DFT results

When FeSi-type osmium monosilicide (at 600 K) is calculated with r²SCAN, the frequency below which phonons contribute 50% of κ$_{L}$ is 74 cm-1 and the frequency below which phonons contribute 90% of κ$_{L}$ is 161 cm-1.
We ran r²SCAN on L21 Co$_{2}$ZrAl and found that its shortest Co–Al bond length is 2.63 Å and its shortest Co–Zr bond length is 2.63 Å.
When Sr$_{2}$TaO$_{3}$N in Immm is calculated with r²SCAN, the K$_{0}$ is 148 GPa.
We ran DD-RSH-CAM on the Mn$_\text{Zn}$ defect in AgZnPO$_{4}$ (silver zinc phosphate) in P2$_{1}$ (site 2a at 0.06 0.69 0.67) (remark: further charges may be stable) and found that its charge-state transition level (2+/+) referenced to the VBM is 0.52 eV, its charge-state transition level (2+/+) under the CBM is 5.66 eV, its charge-state transition level (+/0) referenced to the VBM is 1.54 eV and its charge-state transition level (+/0) under the CBM is 4.64 eV.